Simulation summary

Crystal & Symmetry & Method & Result \\
\hline
VMo & Pm-3m, cubic & r²SCAN & cell volume V (Z = 1) 28.56 Å³ \\
ScGe2SbSe5 & P3m1, trigonal & rev-vdW-DF2 & cell volume V (Z = 1) 217.1 Å³ \\
AgBiO2 & R-3m, rhombohedral & SevenNet-l3i5+D3(BJ) (machine-learned potential) & cell volume V (hexagonal axes, 12 atoms) 222.0 Å³ \\
Cu2In2Sb & P-3m1, trigonal & MACE-MPA-0 (machine-learned potential) & cell volume V 108.0 Å³; number of formula units Z 1 \\
ilmenite-type CuVO3 & R-3 & HSE06 & cell volume V (hexagonal axes, 30 atoms) 306.1 Å³; volume per atom 10.20 Å³ \\
In3GaAlAs5 & Cm, monoclinic & HSE06 & cell volume V 522.2 Å³; number of formula units Z 2 \\
Cu3Al & Pmmn & EAM (force field) & cell volume V 93.55 Å³; number of atoms in the cell 8 \\
Be3As2 & I41/acd, tetragonal & r²SCAN+rVV10 & cell volume V 2358 Å³; number of atoms in the cell 160; volume per atom 14.74 Å³ \\
PbCd4Se5 & Imm2, orthorhombic & LDA & cell volume V (Z = 2) 584.1 Å³ \\
MgHfN2 & R-3m, rhombohedral & LDA & cell volume V (hexagonal axes) 130.3 Å³; number of formula units Z 3 \\
FeCo8 & C2/m & r²SCAN & cell volume V (18 atoms) 196.8 Å³ \\
Y3In3Se2S4 & P1 & PBEsol & cell volume V (12 atoms) 306.9 Å³ \\
SnZnO2 & P3m1, trigonal & revPBE & cell volume V (Z = 1) 64.93 Å³ \\
TiSi2-type RuAl2 & - & PET-OMat-S+D3(BJ) (machine-learned potential) & cell volume V 327.2 Å³; number of atoms in the cell 24 \\
Zr2Co2Sn & P4/mbm, tetragonal & PBEsol & cell volume V (10 atoms) 163.8 Å³ \\
Na2TlPSe4 & I-42m & r²SCAN & cell volume V 452.7 Å³; number of atoms in the cell 16 \\
B1 CsI & - & PET-OMat-S (machine-learned potential) & cell volume V 485.8 Å³; number of atoms in the cell 8 \\
MgSnO3 & R3m, rhombohedral & rev-vdW-DF2 & cell volume V (hexagonal axes, 15 atoms) 209.3 Å³ \\
Pd6In3HfGa2 & Cmmm, orthorhombic & r²SCAN & cell volume V (24 atoms) 398.5 Å³ \\
AuIn2 & Fm-3m, cubic & r²SCAN & cell volume V (12 atoms) 284.3 Å³ \\
InGaPSb & R3m, rhombohedral & PBEsol & cell volume V (hexagonal axes) 647.5 Å³; number of formula units Z 6; volume per atom 26.98 Å³ \\
V6W5Cr & Immm, orthorhombic & r²SCAN & cell volume V (24 atoms) 340.3 Å³; volume per atom 14.18 Å³ \\
MgAl2GeO6 & R3, rhombohedral & SevenNet-l3i5 (machine-learned potential) & cell volume V (hexagonal axes, 30 atoms) 280.1 Å³ \\
Zn2OSe & P4/nmm, tetragonal & r²SCAN+rVV10 & cell volume V (8 atoms) 145.4 Å³ \\